compound, symmetry, functional, result
Au9In4, -, r²SCAN, relative volume change upon formation from the pure elements -6.54 %; formation energy (E_form) -188 kJ/mol; energy above competing phases 29 kJ/mol; Young's modulus (Y) 58.1 GPa; B 113 GPa; shear modulus 21 GPa
monoclinic Ag3PdCa3, "C2/m, monoclinic", r²SCAN, hull distance 32 meV per atom; cohesive energy (E_coh) 3.09 eV/atom; electronic DOS g(EF) 0.39 per eV per atom; band-structure Sommerfeld coefficient γ_band 6.44 mJ/(mol K²); mass density 5.34 g/cm^3